With r²SCAN, we obtain for an Y3P2Te(10-12) slab (space group P-3m1) an adsorption energy of whole NH3 in r2SCAN of -1.06 eV. Calculations on an ordered Hf0.75Zr0.25C(100) slab (space group Pm-3m) with r²SCAN yield an adsorption energy of whole NH3 in r2SCAN of -0.87 eV.